Task: estimate the r2SCAN+rVV10 result for triclinic SnInICl2 [P1].
Answer: main component Vzz of the EFG tensor at I 30.8 ×10²¹ V/m², η of the EFG at I 0.33, I NQCC (absolute value) 512 MHz and highest pure quadrupole resonance frequency of iodine 151 MHz

Q: What does r2SCAN give for orthorhombic RhPTe [Pbca]?
A: The average Bader volume per Rh atom is 16.5 Å3, the average Bader volume per P atom is 16.8 Å3 and the average Bader volume per Te atom is 23.8 Å3.

Q: What does HSE06 give for the Tl(Ti) defect in glassy Ti0.3333O0.6667 (site-to-site average) (remark: this method failed its lab check; a learned potential made the glass)?
A: The (3-/1-) charge transition level above the VBM is 2.87 eV and the (3-/1-) charge transition level below the CBM is 1.37 eV.

Task: estimate the r2SCAN+DMFT at 600 K with a fixed double counting, paramagnetic result for hexagonal FeCrP [P-62m] (double counting: fixed, bands: r2scan, kelvin: 600).
Answer: DMFT gap in the paramagnetic phase 0.0 eV, long-time local moment from DMFT 1.45 μ_B and instantaneous local moment (DFT+DMFT) 2.4 μ_B

Task: estimate the r2SCAN result for tetragonal trilithium tantalate [I-42m].
Answer: softest optical mode frequency at q = 0 (negative if unstable) 251.2 1/cm, mean clamped-ion dielectric constant 2.950, direction-averaged n(0) 1.718 and birefringence (ne − no) -0.012

Q: What does HSE06 give for monoclinic Li3Mn2Au4 [C2/m]?
A: The volume is 16.5 A^3/atom.

Task: estimate the DD-RSH-CAM with spin-orbit coupling result for chalcopyrite copper aluminium disulphide.
Answer: theoretical band gap 3.94 eV
As measured, it has a band gap of 3.5 eV (chalcopyrite).

Q: What does r2SCAN give for stillwellite-type strontium boroarsenate?
A: The average Bader volume per Sr atom is 16.7 Å3, the average Bader volume per B atom is 1.2 Å3, the average Bader volume per As atom is 7.8 Å3 and the average Bader volume per O atom is 14.8 Å3.

Task: estimate the HSE06 result for the Ca(Hf)–F(O) center in baddeleyite-type hafnium(IV) oxide.
Answer: complex binding energy for Fermi level in the middle of the gap (energy released on pairing) 1.02 eV and complex binding energy for Fermi level at the conduction band minimum (energy released on pairing) 0.82 eV

Q: What does r2SCAN+U give for K2LiMnO4 [C2/m]?
A: The frequency of the highest phonon mode is 873 1/cm, the maximum longitudinal phonon frequency at the Gamma point is 870 1/cm, the centroid of the phonon DOS is 324 1/cm, the Debye temperature ΘD based on the mean phonon frequency ⟨ω⟩ is 622 K, the largest gap in the phonon spectrum is 239 1/cm and the zero-point energy (ZPE) is 60.3 meV/atom.

Q: What does r2SCAN+rVV10 give for cubic perovskite cesium strontium chloride?
A: The electron effective mass m* is 0.42 m0.

Task: estimate the r2SCAN result for trigonal InRh3Sc2 [P-3m1].
Answer: stiffness matrix element C11 256 GPa, stiffness matrix element C12 113 GPa, stiffness matrix element C13 110 GPa, stiffness matrix element C33 258 GPa, stiffness matrix element C44 74.4 GPa and stiffness matrix element C14 0.0 GPa

Q: What does HSE06 give for the H(N) defect in glassy Al0.5N0.5 (site-to-site average) (remark: this method missed its lab check in oxides; a learned potential made the glass; only 2 of 6 sites gave a value)?
A: The vertical charge transition level above the VBM, charge +1 to +2 is 0.29 eV, the E_CBM − ε_vert(+1→+2) is 3.22 eV, the vertical charge transition level above the VBM, charge +1 to 0 is 2.95 eV and the E_CBM − ε_vert(+1→0) is 0.57 eV.

Task: estimate the TPSS result for MgPb4Se5 [R-3m] (remark: doubtful: it includes the strain energy of another functional's geometry).
Answer: heat of formation -0.73 eV atom⁻¹

Task: estimate the r2SCAN+rVV10 result for tetragonal GaBa4Sb3O12 [I41/amd].
Answer: volume 14.1 A^3/atom

Task: estimate the HSE06 result for orthorhombic V2O8S [Pnma].
Answer: theoretical minimum direct energy gap 2.45 eV and theoretical energy gap including spin-orbit interaction 2.45 eV

Q: What does r2SCAN+rVV10 give for tetragonal ScY4Sb5 [I4/m]?
A: The heat of formation is -1.33 eV atom⁻¹.

Q: What does r2SCAN+rVV10 give for trigonal RhBa6O [P-31m]?
A: The cohesive energy is 3.48 eV atom⁻¹ and the D_calc is 4.23 g/cc.

Task: estimate the r2SCAN+D3(BJ) result for monoclinic C2H6N4Se2 [P21/c].
Answer: theoretical band gap 1.52 eV

Q: What does PBEsol give for rhombohedral ZnAgNiY [R3m] (remark: without LO-TO splitting)?
A: The highest phonon wavenumber at q = 0 (without LO–TO splitting) is 214 1/cm.

Task: estimate the MS-B86bl result for orthorhombic Zr4Ti3HfN2 [Fmmm].
Answer: volume 17.0 A^3/atom

Q: What does r2SCAN give for a (101)-oriented surface of tetragonal Sc3Ba4O10 [I4/mmm] (Ba-terminated, with O, Ba, O, Ba and O beneath and, on the other side, O-terminated, with Ba and O beneath)?
A: The averaged surface energy E_surf is 0.86 J m⁻² and the average of the principal surface stresses (mean of both faces, tension positive) is 0.4 N/m.

Q: What does r2SCAN+rVV10 give for monoclinic AuAsF7 [P21/c]?
A: The convex hull distance ΔE_hull is 10 meV/atom, the cohesive energy is 3.30 eV atom⁻¹, the D_calc is 5.18 g/cc and the SOC-corrected formation energy is -1.851 eV atom⁻¹.

Task: estimate the HSE06 result for trigonal Ga2Cu2TiMg [P-3m1].
Answer: D(E) averaged from about 0.2 eV below to about 0.2 eV above EF 0.247 states/eV per atom

Task: estimate the r2SCAN+rVV10 result for trigonal TaPaBaS6 [P-31c].
Answer: S NQCC (absolute value) 4.76 MHz and highest pure quadrupole resonance frequency of sulfur 2.68 MHz

Task: estimate the r2SCAN+rVV10 result for tetragonal Ag4ICl3 [I-42m].
Answer: average partial charge on silver by Bader partitioning 0.52 e, average partial charge on iodine by Bader partitioning -0.32 e and average partial charge on chlorine by Bader partitioning -0.59 e

Q: What does r2SCAN+rVV10 give for Rb2MoSe3 [C2/m]?
A: The convex hull distance ΔE_hull is 42 meV/atom, the cohesive energy is 3.62 eV atom⁻¹ and the D_calc is 4.10 g/cc.

Q: What does r2SCAN+rVV10 with HSE06 band edges give for the Fe(Ge) defect in monoclinic RbCs2Ge2Br7 [C2/m]?
A: The unpaired-spin count for q = 0 is 4.

Task: estimate the PBEsol+D3(BJ) result for antifluorite dilithium telluride [Fm-3m] (-0.5% biaxial strain parallel to (001)).
Answer: total energy per atom referenced to zero strain 0.196 meV/atom and mean in-plane stress (negative in compression) -0.285 GPa

Task: estimate the r2SCAN+rVV10 result for trigonal Nb2SSeTe2 [P3m1] (keeping the Mo2SSeTe2 lattice).
Answer: mean nearest-neighbor separation 2.596 Å and mean bond length between the Nb site and its 6 nearest neighbours 2.642 Å

Task: estimate the r2SCAN+rVV10 with HSE06 band edges result for the V(Se) defect in monoclinic Zn3TeSe2 [Cc] (lattice site 4a (0.39 0.42 0.13), growth environment most favourable for its incorporation) (remark: further charges may be stable).
Answer: midgap formation energy 2.19 eV

Task: estimate the r2SCAN result for tetragonal UCuBa2O6 [I4/mmm].
Answer: effective hole mass parallel to the ab plane 0.98 m0 and hole mass parallel to the c-axis 35 m0